DFT results

crystal	symmetry	system	functional	remark	result
CaLaSn	P4/nmm	-	DFT-r2SCAN	-	formation energy -0.74 eV/atom
Y5Co2In2	P-1	-	DFT-r2SCAN	-	mean Bader basin volume (Y) 18.5 Å³; mean Bader basin volume (Co) 27.7 Å³; mean Bader basin volume (In) 38.8 Å³
InGeTe₂	R3̄m, rhombohedral	-	vdW-DF2	-	volume 33.5 Å³/atom
MgCrSF₅	P1̄, triclinic	-	r²SCAN+U	-	energy above hull 186 meV/atom; density 3.11 g/cm³
Y₃Ti₄O₁₂	Pnma, orthorhombic	-	r²SCAN+U	-	distance to the next valence band of its spin 0.00 eV
Ba₂PdCu₃	Fmmm, orthorhombic	-	DFT-r2SCAN	-	states at the Fermi level 0.39 per eV per atom
LaYZn2In2	P-3m1	-	DFT-HSE06	-	density of states within about 0.2 eV of the Fermi level 0.442 states/eV per atom
AgSn2GeSe4	P2/m	119Sn Mössbauer spectrum	DFT-r2SCAN	-	mean isomer shift against CaSnO3 or SnO2 3.30 mm/s
BaCo₂O₃	Cmmm, orthorhombic	-	DFT-PBEsol	-	density 5.887 g/cm³; mean distance to the nearest neighbour 1.977 Å; lattice constant a 3.736 Å; lattice constant b 11.31 Å; lattice constant c 4.048 Å; mean distance from the Co site to its 4 nearest neighbours 1.853 Å
Ba₂LaTaO₆	C2/m, monoclinic	missing barium atom (V(Ba))	DFT-HSE06	-	transition level above valence band (0/-2) 0.98 eV; transition level below conduction band (0/-2) 4.11 eV
Rb₂KTlBr₆	P2₁/c, monoclinic	-	r²SCAN+rVV10	-	quadrupole coupling size (K) 0.825 MHz; highest NQR line (K) 0.426 MHz; field gradient Vzz (Tl) 3.61 ×10²¹ V/m²; field gradient's asymmetry (Tl) 0.30
hafnium diselenide/MoSi₂N₄ vdW heterojunction	-	-	r²SCAN+rVV10	-	binding energy 16.63 meV/Å²; spacing 3.37 Å; interface dipole 0.121 eV
Cs₂CaClI₃	Immm, orthorhombic	-	DFT-r2SCAN	-	bulk modulus 14 GPa
BeGeN₂	P4̄m2, tetragonal	temperature: 300	Boltzmann equation in r²SCAN+rVV10	-	mean lattice thermal conductivity in r2SCAN with dispersion forces at 300 K 122.5 W/(m K); lattice thermal conductivity in its worst direction at 300 K by the Boltzmann equation in r2SCAN 71.84 W/(m K); ratio of the best direction's lattice thermal conductivity to the worst's at 300 K by the Boltzmann equation in r2SCAN 2.06; mean width of the phonons, as a share of their frequency, at 300 K by the Boltzmann equation in r2SCAN 0.20 %; share of the lattice thermal conductivity that is tunnelling between modes at 300 K by the Boltzmann equation in r2SCAN 0.00 %
CrO(PO4)	Pnma	-	r²SCAN+U	-	bulk modulus 40 GPa
a-Se₆₃Te₃₂Si₅	-	-	r²SCAN+rVV10	a learned potential made the glass; its conductivities tend to be high	Cahill-Pohl minimum thermal conductivity at 300 K 0.24 W/(m K); Cahill-Pohl minimum thermal conductivity at high temperature 0.24 W/(m K); longitudinal speed of sound 2.13 km/s; transverse speed of sound 1.15 km/s